Simulation summary

When Ba₆P₃O (space group Cmc2₁) is calculated with r²SCAN+rVV10, the shear modulus μ is 10 GPa and the Young's modulus is 28 GPa.

When Sc₄GeTeSe₂ (space group P2/m) is calculated with DFT (r2SCAN), the shear modulus μ is 49.8 GPa, the Young's modulus is 123 GPa, the Poisson's ratio σ is 0.24, the theoretical density is 5.10 g/cm3, the modulus of hydrostatic compression is 77.9 GPa and the Ranganathan–Ostoja-Starzewski anisotropy index is 0.48.